r2SCAN+rVV10 predicts that ThTeSeI2 (space group C2/m) has a layer electron affinity of 4.14 eV, a layer thickness between outermost nuclei of 4.36 Å, a layer spacing in the crystal of 7.03 Å and a shortest contact between layers of 3.66 Å.
r2SCAN+rVV10 predicts that ZnTeI (space group C2/m, #12) has a layer electron affinity of 3.67 eV, a layer thickness between outermost nuclei of 3.92 Å, a layer spacing in the crystal of 6.33 Å and a shortest contact between layers of 3.65 Å.
r2SCAN+rVV10 predicts that the nickel palladium telluride NiPd2Te6 (space group P-31m, #162) has a layer electron affinity of 4.53 eV, a layer thickness between outermost nuclei of 2.75 Å, a layer strain when freed of -2.3 %, a layer spacing in the crystal of 5.19 Å and a shortest contact between layers of 3.35 Å.
r2SCAN+rVV10 predicts that phosphorus (P) (space group Pm, #6) has a layer electron affinity of 3.91 eV, a layer thickness between outermost nuclei of 3.45 Å, a layer spacing in the crystal of 7.29 Å and a shortest contact between layers of 3.84 Å.
r2SCAN+rVV10 gives MoNF3 (space group P-1, #2) a layer electron affinity of 6.21 eV, a layer thickness between outermost nuclei of 5.25 Å, a layer spacing in the crystal of 4.40 Å and a shortest contact between layers of 2.45 Å.